Simulation summary

According to r²SCAN+rVV10, an Ir (001) coating on HfSiO4 (100) has an interfacial separation of 1.93 Å.
According to r²SCAN+rVV10, Fe(110) on SrMoO4(112) (scheelite structure) has an interfacial separation of 1.13 Å.
At the r²SCAN+rVV10 level, a Cr (110) coating on La-terminated La2SiO5 (010) shows an interfacial separation of 1.38 Å.